{"formula": "ScTaN2O", "sg": "P4mm", "xc": "HSE12", "computed energy band gap [eV]": 2.7}
{"formula": "YSc3P4", "sg": "Cmmm", "xc": "HSE", "computed energy band gap [eV]": 0.0}
{"formula": "Mg4Hg11NiS16", "sg": "Fmm2", "xc": "HSE", "computed energy band gap [eV]": 1.5}
{"formula": "BaMg9Rh2", "sg": "I4_1/amd", "xc": "r²SCAN", "computed energy band gap [eV]": 0.0}